Simulation summary

At the PET-MAD-S 1.6 (machine-learned potential) level, MnP-type PdSi [Pnma] shows a volume of the conventional unit cell of 117.9 Å³, a number of atoms in the cell of 8 and a volume per atom of 14.73 Å³. At the PBEsol level, CaNbB4 [P6/mmm] shows a volume of the conventional unit cell of 61.50 Å³ and a number of atoms in the cell of 6. According to r²SCAN, Cu6OF11 [P1] has a volume of the conventional unit cell (18 atoms) of 200.5 Å³. According to r²SCAN, NbN2 [I4/mmm] has a volume of the conventional unit cell of 140.2 Å³ and a number of atoms in the cell of 12. At the r²SCAN level, SrPtGe [P213] shows a volume of the conventional unit cell (Z = 4) of 291.0 Å³. According to r²SCAN, Rb2NaAsO4 [P21/m] has a volume of the conventional unit cell (16 atoms) of 278.9 Å³. According to r²SCAN, BaSn3O4 [P-62c] has a volume of the conventional unit cell of 312.1 Å³, a number of formula units Z of 2 and a volume per atom of 19.51 Å³. At the PBEsol level, Pt3Cu5 [R-3m] shows a volume of the conventional unit cell (hexagonal axes, Z = 3) of 311.3 Å³. According to PBE, MgCo6Si6 [P6/mmm] has a volume of the conventional unit cell of 155.2 Å³ and a number of formula units Z of 1. According to PBEsol, Mg2GeO4 [Imma] has a volume of the conventional unit cell (56 atoms) of 576.0 Å³. At the OFR2 level, LiGaO2 [I-42d] shows a volume of the conventional unit cell of 171.0 Å³ and a number of atoms in the cell of 16. According to r²SCAN, ZrIn2Ga [I4/mmm] has a volume of the conventional unit cell of 165.0 Å³ and a number of atoms in the cell of 8. At the PBEsol level, LiIn [Pm-3m] shows a volume of the conventional unit cell (2 atoms) of 37.24 Å³ and a volume per atom of 18.62 Å³. At the r²SCAN level, LaPtO3 [P21/m] shows a volume of the conventional unit cell (10 atoms) of 145.2 Å³. At the r²SCAN level, WAs2 [C2/m] shows a volume of the conventional unit cell (12 atoms) of 204.1 Å³ and a volume per atom of 17.01 Å³. According to r²SCAN, FeCo4In5 [P4/mmm] has a volume of the conventional unit cell (10 atoms) of 155.6 Å³. According to LDA, HfHgGa2 [P4/mmm] has a volume of the conventional unit cell (4 atoms) of 69.11 Å³ and a volume per atom of 17.28 Å³. According to PBE+D3(BJ), ordered InSe0.75S0.25 [C2/m] has a volume of the conventional unit cell (32 atoms) of 916.4 Å³. According to PET-OMat-S (machine-learned potential), ZnIn2O4 [Imma] has a volume of the conventional unit cell (28 atoms) of 369.1 Å³. At the PET-OMat-S (machine-learned potential) level, Cu2ZnSnS4 [Aem2] shows a volume of the conventional unit cell of 659.2 Å³ and a number of atoms in the cell of 32. At the PBEsol level, ZnTl2SnSb4 [I-42m] shows a volume of the conventional unit cell (Z = 2) of 540.1 Å³ and a volume per atom of 33.75 Å³. According to r²SCAN, Co5Si2B [I4/mcm] has a volume of the conventional unit cell of 317.1 Å³ and a number of atoms in the cell of 32. At the PBEsol level, CaCdO2 [P4/mmm] shows a volume of the conventional unit cell of 56.92 Å³, a number of formula units Z of 1 and a volume per atom of 14.23 Å³. At the HSE06 level, AgCu2Ga [P4/mmm] (remark: doubtful: it relaxed to a cell whose proportions differ from the given one's by over 8%) shows a volume of the conventional unit cell of 56.85 Å³ and a number of atoms in the cell of 4. According to HSE12s, Au7Sn [Fm-3m] has a volume of the conventional unit cell of 583.2 Å³ and a number of formula units Z of 4. According to rev-vdW-DF2, Hf3PtS4Te4 [P2/m] has a volume of the conventional unit cell of 309.7 Å³ and a number of formula units Z of 1. At the r²SCAN level, TaNb3P4 [Imm2] shows a volume of the conventional unit cell of 255.0 Å³, a number of formula units Z of 2 and a volume per atom of 15.94 Å³. According to PBEsol, Na2AcYSe4 [P2/m] has a volume of the conventional unit cell of 218.8 Å³, a number of formula units Z of 1 and a volume per atom of 27.34 Å³. According to N12, Ti2MnPt2CoAl2 [P-4m2] has a volume of the conventional unit cell of 107.6 Å³, a number of atoms in the cell of 8 and a volume per atom of 13.45 Å³. At the PET-OMAD-S (machine-learned potential) level, Au2SnSb [P4/mmm] shows a volume of the conventional unit cell of 90.73 Å³, a number of atoms in the cell of 4 and a volume per atom of 22.68 Å³. At the r²SCAN level, CrHfCN [Cm] shows a volume of the conventional unit cell (8 atoms) of 84.93 Å³. According to r²SCAN, BaInAs [P3m1] has a volume of the conventional unit cell of 99.21 Å³, a number of atoms in the cell of 3 and a volume per atom of 33.07 Å³.